Calculated properties

r2SCAN+rVV10 run on Cs2SnBr5F (I4mm) finished: CBM effective mass = 0.44 m₀
r2SCAN+rVV10 run on triclinic C13H13ClN2O (P-1) finished: CBM effective mass = 5.10 m₀
r2SCAN+rVV10 run on monoclinic BaAgAuSnSe4 (C2) finished: CBM effective mass = 0.36 m₀
r²SCAN run on filled skutterudite ThFe4P12 finished: CBM effective mass = 1.50 m₀
r2SCAN+rVV10 run on orthorhombic potassium sodium calcium chloride (K2NaCaCl5) (Cmc21) finished: CBM effective mass = 0.51 m₀
r2SCAN+rVV10 run on C26H36N2O4 (P-1) finished: CBM effective mass = 21.00 m₀
r2SCAN+U+rVV10 run on RbMnSbCl6 (P312) finished: CBM effective mass = 2.00 m₀
r²SCAN run on rhombohedral Si19Te8 (R3c) finished: CBM effective mass = 0.28 m₀
r2SCAN+rVV10 run on orthorhombic lead zinc oxide (PbZnO2) (Pmn21) finished: CBM effective mass = 0.69 m₀
r²SCAN run on tetragonal zinc manganese tungsten nitride (Zn2MnWN4) (I-42m) finished: CBM effective mass = 0.74 m₀
HSE run on monoclinic scandium aluminum gallium nitride (Sc2AlGaN4) (Pm), 1:1 superlattice finished: CBM effective mass = 0.33 m₀
r2SCAN+rVV10 run on monoclinic Sr(SH)Cl (C2/m) finished: CBM effective mass = 0.93 m₀
mBJ run on rhombohedral indium aluminum oxide (InAlO3) (R3c) finished: CBM effective mass = 0.37 m₀
r2SCAN+rVV10 run on tetragonal rubidium thallium calcium bromide (RbTlCaBr4) (I4mm) finished: CBM effective mass = 1.20 m₀
r²SCAN run on monoclinic Na4InSbO6 (C2) finished: CBM effective mass = 0.36 m₀
r2SCAN+rVV10 run on NpICl3 (P21/m) finished: CBM effective mass = 14.00 m₀